DFT results

Within DFT (r2SCAN), monoclinic Bi2Rh is found to have a total spin moment of 0.00 μB per formula unit.
Zr18SnAs9Te17 in P3m1 was studied in DFT (r2SCAN) (remark: the magnetic order is undecided), where its total spin moment per formula unit equals 1.28 μB.
Pt3VO4F3 in R3 was studied in DFT (r2SCAN), where its magnetic moment equals 0.00 μB/formula unit.
Within DFT (PBE), IrOsRe in No. 62 is found to have a total magnetic moment of 0.00 μB per formula unit.
Nd2SbTe3 in No. 137 was studied in r2SCAN+rVV10 (remark: 4f moments left out), where its net moment per formula unit equals 0.00 μB.
Mn2Se3 in R-3 was studied in DFT (r2SCAN), where its net magnetic moment equals 8.0 μB/formula unit.
NiPt6Fe2 in No. 69 was studied in hybrid DFT (HSE06), where its net magnetic moment equals 10.50 μB per formula unit.
PtCoFe2 in No. 187 was studied in DFT (PBEsol) (remark: another spin order may be lower), where its total spin moment per formula unit equals 7.10 μB.
Within DFT (PBEsol), Ir2Mg2Si in No. 71 is found to have a total spin moment of 0.00 μB per formula unit.
AlMg2LiS4 in No. 31 was studied in DFT (PBE), where its magnetic moment equals 0.00 μB per formula unit.
La2NiTiO6 in P21/c was studied in DFT (PBEsol) (remark: other calculations of this phase find no net moment), where its magnetic moment equals 2.0 μB/formula unit.
VSn3Se3Te5 in No. 156 was studied in r2SCAN+rVV10 (remark: another spin order may be lower), where its total spin moment equals 1.89 μB/formula unit.
Within optB88-vdW, T′-neodymium cuprate (remark: 4f moments left out) is found to have a net moment per formula unit of 0.10 μB.
MgBa3N in No. 194 was studied in DFT (r2SCAN), where its magnetic moment equals 0.58 μB per formula unit.
BiCu2O6As in No. 62 was studied in DFT (r2SCAN), where its total spin moment per formula unit equals 0.00 μB.
Within DFT (r2SCAN), Co3GdB2 in No. 191 (remark: the magnetic order is undecided) is found to have a total magnetic moment of 0.00 μB per formula unit.
Tc2YSi2 in No. 139 was studied in DFT (r2SCAN) (remark: the magnetic order is undecided), where its magnetic moment equals 0.55 μB/formula unit.
VNa2IO7 in No. 2 was studied in r2SCAN+U, where its net moment per formula unit equals 0.00 μB.
IrNiMnScY in No. 129 was studied in DFT (r2SCAN) (remark: the magnetic order is undecided), where its magnetic moment per formula unit equals 4.61 μB.
Within HSEsol, CuBS2 in I-42d is found to have a net moment m per formula unit of 0.00 μ_B.
LuBiB2O6 in No. 148 was studied in DFT (r2SCAN), where its net moment m per formula unit equals 0.00 μ_B.
AuAgI2 in No. 122 was studied in r2SCAN+rVV10, where its total spin moment equals 0.00 μB/formula unit.
Within DFT (r2SCAN), Ni2ZrSi2 in No. 139 is found to have a total magnetic moment of 0.00 μB per formula unit.
ZnNi2Ti in No. 225 was studied in DFT (r2SCAN), where its magnetic moment per formula unit equals 0.00 μB.
Within r2SCAN+U, OsNi21O22 in No. 2 is found to have a total spin moment of 2.00 μB per formula unit.
Within DFT (r2SCAN), BaCaAlTaO6 in F-43m is found to have a total spin moment of 0.00 μB per formula unit.
Within WC, Mn2PdNiSb2 in R3m (remark: another spin order may be lower) is found to have a net moment per formula unit of 8.01 μB.
GdCo2Ni2B in Cmm2 was studied in PBE+U, where its total magnetic moment equals 5.62 μB per formula unit.
CsMnAs in P4/nmm was studied in r2SCAN+rVV10, where its magnetic moment equals 0.00 μB/formula unit.
PtSr2P2 in No. 71 was studied in r2SCAN+rVV10, where its total spin moment per formula unit equals 0.00 μB.
Within r2SCAN+rVV10, ZrCrTe4 in No. 10 (remark: the magnetic order is undecided) is found to have a magnetic moment of 2.62 μB/formula unit.
Within DFT (r2SCAN), cadmium polonide in No. 216 is found to have a total magnetic moment of 0.00 μB/formula unit.